First-principles data

We ran r²SCAN on Zr5Zn4 in P6_3/mcm, no. 193 and found that its Zr-4d N(E_F) per eV per Zr atom is 1.01 and its Zn-3d N(E_F) per eV per Zn atom is 0.019.

We ran r²SCAN+rVV10 on CuMgScTe3 in P2_1/m, no. 11 (remark: elastically unstable) and found that its elastic modulus c44 is 6.0 GPa, its elastic modulus c55 is 23.5 GPa, its elastic modulus c66 is -6.1 GPa, its elastic modulus c15 is 1.4 GPa, its elastic modulus c25 is -1.6 GPa and its elastic modulus c35 is -3.0 GPa.

We ran r²SCAN+rVV10 on a cubic NiAl (110)/tetragonal TaO2 (100) stack and found that its ideal work of separation (W_sep) is 1.35 J/m^2, its smallest cross-interface atomic separation is 1.85 angstrom and its contact potential difference (CPD) is 0.51 eV.

We ran r²SCAN on Hf4PtGa in P4/mcc, no. 124 and found that its Hf-5d N(E_F) per eV per Hf atom is 1.21, its Pt-5d N(E_F) per eV per Pt atom is 0.19, its Ga-4s N(E_F) per eV per Ga atom is 0.029 and its Ga-4p N(E_F) per eV per Ga atom is 0.37.

We ran r²SCAN on SrNpF6 in Fm-3m and found that its Np atomic magnetic moment μ(Np) is 2.57 μB.

When ordered K0.75Rb0.25F2 in Immm, no. 71 is calculated with GGA-PBEsol (remark: doubtful: the average over energy may be far from the value at the Fermi level itself, and can even change the other way), the density of states within about 0.4 eV of the Fermi energy is 0.892 states/eV per atom.

When In3TeSe3 in R-3 is calculated with r²SCAN+rVV10, the interband imaginary permittivity ε″ at 0.5 eV is 27, the interband imaginary permittivity ε″ at 0.75 eV is 24, the interband imaginary permittivity ε″ at 1 eV is 9.4, the interband imaginary permittivity ε″ at 1.25 eV is 4.3, the interband imaginary permittivity ε″ at 1.5 eV is 5.7 and the interband imaginary permittivity ε″ at 2 eV is 6.5.

When Li3AgTa2Nb2O12 in Pn-3, no. 201 is calculated with HSE (remark: without LO-TO splitting), the highest phonon wavenumber at q = 0 (without LO–TO splitting) is 920 cm⁻¹.